Simulation summary

Calculations on monoclinic Ag₂GeHgS₃Se in Cm with HSE06 with spin–orbit coupling yield a Seebeck coefficient at zero doping and T = 600 K of -623 uV/K and a Seebeck coefficient at zero doping and T = 900 K of -415 uV/K.
Calculations on monoclinic HfMg₃N₆Ti₂ in C2/m with r2SCAN with spin–orbit coupling (remark: The undoped crystal's own electrons and holes change the coefficient by 10 μV/K or more up to 10¹⁹ per cm³ at 900 K, and the second set's often at heavier doping and lower temperature too. Those values hang on the gap, and on giving electrons and holes the same relaxation time. r2SCAN usually makes a gap too narrow. HSE06 gives these bands a gap of 1.49 eV) yield a Seebeck coefficient at zero doping and T = 600 K of -139 uV/K and a Seebeck coefficient at zero doping and T = 900 K of -108 uV/K.
Calculations on trigonal Mo₃S₂Se₄ in P3m1 with HSE06 with spin–orbit coupling yield a Seebeck coefficient at zero doping and T = 600 K of -248 uV/K and a Seebeck coefficient at zero doping and T = 900 K of -164 uV/K.
Calculations on PdPt3Se8 in R-3m with HSE06 with spin–orbit coupling yield an undoped thermopower at 300 K with ∇T along a of -162 uV/K, an undoped thermopower at 600 K with ∇T along a of -105 uV/K, an undoped thermopower at 900 K with ∇T along a of -78 uV/K, a Sc (undoped, 300 K) of 1 uV/K, a Sc (undoped, 600 K) of -20 uV/K and a Sc (undoped, 900 K) of -29 uV/K.
Calculations on orthorhombic Ba₂Si in Pnma with r2SCAN with spin–orbit coupling (remark: The undoped crystal's own electrons and holes change the coefficient by 10 μV/K or more up to 10¹⁸ per cm³ at 300 K, up to 10¹⁹ at 600 K and up to 10²⁰ at 900 K, and the second set's often at heavier doping and lower temperature too. Those values, of which some even have their sign reversed, hang on the gap, and on giving electrons and holes the same relaxation time. r2SCAN usually makes a gap too narrow. HSE06 gives these bands a gap of 0.32 eV) yield a Sc (undoped, 300 K) of -80 uV/K and a Sc (undoped, 600 K) of -59 uV/K.
Calculations on RbZn4P3 in P4/mmm with r2SCAN with spin–orbit coupling (remark: The undoped crystal's own electrons and holes change the coefficient by 10 μV/K or more up to 10¹⁹ per cm³ at 600 K and up to 10²⁰ at 900 K, and the second set's often at heavier doping and lower temperature too. Those values, of which some even have their sign reversed, hang on the gap, and on giving electrons and holes the same relaxation time. r2SCAN usually makes a gap too narrow. HSE06 gives these bands a gap of 0.96 eV) yield an undoped thermopower at 300 K with ∇T along a of -383 uV/K, an undoped thermopower at 600 K with ∇T along a of -205 uV/K, an undoped thermopower at 900 K with ∇T along a of -136 uV/K, a Sc (undoped, 300 K) of 602 uV/K, a Sc (undoped, 600 K) of 631 uV/K and a Sc (undoped, 900 K) of 557 uV/K.
Calculations on triclinic Ag₂BaS₃SeSn in P1 with r2SCAN with spin–orbit coupling (remark: The undoped crystal's own electrons and holes change the coefficient by 10 μV/K or more up to 10¹⁸ per cm³ at 900 K, and the second set's often at heavier doping and lower temperature too. Those values hang on the gap, and on giving electrons and holes the same relaxation time. r2SCAN usually makes a gap too narrow. HSE06 gives these bands a gap of 1.21 eV) yield a Seebeck coefficient at zero doping and T = 600 K of -108 uV/K and a Seebeck coefficient at zero doping and T = 900 K of -52 uV/K.
With HSE06 with spin–orbit coupling, we obtain for arsenopyrite-type RhSb₂ a Seebeck coefficient at zero doping and T = 300 K of 60 uV/K, a Seebeck coefficient at zero doping and T = 600 K of 29 uV/K and a Seebeck coefficient at zero doping and T = 900 K of 19 uV/K.
Calculations on orthorhombic Cu₃PS₂Se₂ in Pmn2₁ with HSE06 with spin–orbit coupling yield an undoped thermopower at 900 K with ∇T along a of 93 uV/K, an undoped thermopower at 900 K with ∇T along b of -56 uV/K and a Sc (undoped, 900 K) of -354 uV/K.
Calculations on NaCl-type BiSc with r2SCAN with spin–orbit coupling (remark: The undoped crystal's own electrons and holes change the coefficient by 10 μV/K or more up to 10²¹ per cm³ at 300 K, up to 10²¹ at 600 K and up to 10²¹ at 900 K, and the second set's often at heavier doping and lower temperature too. Those values, of which some even have their sign reversed, hang on the overlap, and on giving electrons and holes the same relaxation time. r2SCAN can close a real gap. HSE06 gives these bands no gap) yield a Seebeck coefficient at zero doping and T = 300 K of -6 uV/K, a Seebeck coefficient at zero doping and T = 600 K of -11 uV/K and a Seebeck coefficient at zero doping and T = 900 K of -16 uV/K.
Calculations on orthorhombic Ag₃S₄Sb in Pmn2₁ with r2SCAN with spin–orbit coupling (remark: The undoped crystal's own electrons and holes change the coefficient by 10 μV/K or more up to 10¹⁸ per cm³ at 600 K and up to 10¹⁹ at 900 K, and the second set's often at heavier doping and lower temperature too. Those values, of which some even have their sign reversed, hang on the gap, and on giving electrons and holes the same relaxation time. r2SCAN usually makes a gap too narrow. HSE06 gives these bands a gap of 1.20 eV) yield a Sc (undoped, 300 K) of -756 uV/K, a Sc (undoped, 600 K) of -361 uV/K and a Sc (undoped, 900 K) of -232 uV/K.
With r2SCAN with spin–orbit coupling, we obtain for triclinic AgIn₃Se₅ in P1 (remark: The undoped crystal's own electrons and holes change the coefficient by 10 μV/K or more up to 10¹⁸ per cm³ at 900 K, and the second set's often at heavier doping and lower temperature too. Those values hang on the gap, and on giving electrons and holes the same relaxation time. r2SCAN usually makes a gap too narrow. HSE06 gives these bands a gap of 1.28 eV) a Seebeck coefficient along the maximum-conductivity direction at zero doping and T = 600 K of -428 uV/K, a Seebeck coefficient along the maximum-conductivity direction at zero doping and T = 900 K of -313 uV/K, an undoped Seebeck coefficient along the second-best conducting direction at 600 K of -560 uV/K, an undoped Seebeck coefficient along the second-best conducting direction at 900 K of -385 uV/K, an intrinsic thermopower along the third most conductive direction at 600 K of -668 uV/K and an intrinsic thermopower along the third most conductive direction at 900 K of -451 uV/K.
Calculations on orthorhombic AuKO₂ in Pmmm with r2SCAN with spin–orbit coupling yield an undoped thermopower at 900 K with ∇T along a of -228 uV/K, an undoped thermopower at 900 K with ∇T along b of 194 uV/K and a Sc (undoped, 900 K) of -908 uV/K.
With r2SCAN with spin–orbit coupling, we obtain for tetragonal Ba₂Ca₂OP₂ in I4/mmm (remark: The undoped crystal's own electrons and holes change the coefficient by 10 μV/K or more up to 10¹⁸ per cm³ at 900 K, and the second set's often at heavier doping and lower temperature too. Those values hang on the gap, and on giving electrons and holes the same relaxation time. r2SCAN usually makes a gap too narrow. HSE06 gives these bands a gap of 1.09 eV) a Seebeck coefficient at zero doping and T = 600 K of -145 uV/K and a Seebeck coefficient at zero doping and T = 900 K of -143 uV/K.
With r2SCAN with spin–orbit coupling, we obtain for orthorhombic CuNbS₃ in Pnma (remark: The undoped crystal's own electrons and holes change the coefficient by 10 μV/K or more up to 10¹⁹ per cm³ at 600 K and up to 10²⁰ at 900 K, and the second set's often at heavier doping and lower temperature too. Those values hang on the gap, and on giving electrons and holes the same relaxation time. r2SCAN usually makes a gap too narrow) a Seebeck coefficient at zero doping and T = 300 K of 191 uV/K, a Seebeck coefficient at zero doping and T = 600 K of 96 uV/K and a Seebeck coefficient at zero doping and T = 900 K of 57 uV/K.
With r2SCAN with spin–orbit coupling, we obtain for orthorhombic AsNSr₄Te in Cmcm (remark: The undoped crystal's own electrons and holes change the coefficient by 10 μV/K or more up to 10¹⁹ per cm³ at 900 K, and the second set's often at heavier doping and lower temperature too. Those values hang on the gap, and on giving electrons and holes the same relaxation time. r2SCAN usually makes a gap too narrow. HSE06 gives these bands a gap of 1.13 eV) an undoped thermopower at 600 K with ∇T along a of -133 uV/K, an undoped thermopower at 900 K with ∇T along a of -84 uV/K, an undoped thermopower at 600 K with ∇T along b of -354 uV/K, an undoped thermopower at 900 K with ∇T along b of -313 uV/K, a Sc (undoped, 600 K) of -128 uV/K and a Sc (undoped, 900 K) of -79 uV/K.